crystal & space group & method & result \\
\hline
triclinic CaLaFeSbO6 & P1 & r2SCAN+U & first-neighbor distance r(Sb–O) 1.98 Å; first-neighbor distance r(Fe–O) 2.05 Å; first-neighbor distance r(Ca–O) 2.34 Å; first-neighbor distance r(La–O) 2.38 Å \\
Ba3DyPu2O9 & P-3m1 & DFT-r2SCAN & first-neighbor distance r(Pu–O) 2.13 Å; first-neighbor distance r(Dy–O) 2.23 Å; first-neighbor distance r(Ba–O) 3.03 Å \\